DFT results

MgNiTh2N4 (Pmm2, orthorhombic) was studied in r2SCAN meta-GGA, where its mean atomic volume equals 15.0 Å³/atom. Within HSE06 hybrid DFT, GaSbO4 (Cmmm, orthorhombic) is found to have a calculated smallest direct band-gap energy Eg,dir of 3.16 eV, a calculated E_gap with SO coupling of 3.16 eV, a ρ_calc of 6.58 g/cm³ and a ΔE vs. competing phases of -99 meV/atom. When GaSbO4 (tetragonal, P42/mnm) is measured, the density is 6.57 g/cm³. Within r2SCAN meta-GGA, Rb6BaBi7O21 (R-3, rhombohedral) is found to have a ρ_calc of 7.60 g/cm³, a ΔE vs. competing phases of 38 meV/atom, an atomization energy per atom of 3.68 eV/atom and a DOS at EF of 0.11 per eV per atom. Within r2SCAN with HSE06 band edges, C_i in 6H-SiC is found to have a luminescence band width at 300 K for capture of an electron by the defect with charge +2 of 0.52 eV.